DFT results

CaIrPd [Imma, orthorhombic] by r2SCAN → reflectance at a wavelength of 450 nm 59 %, reflectance at a wavelength of 550 nm 61 %, reflectance at a wavelength of 633 nm 64 %, reflectance at a wavelength of 650 nm 65 %
K3Ce2NpSe6 [C2/m] by r²SCAN+rVV10 → mean atomic volume 30.8 Å³ per atom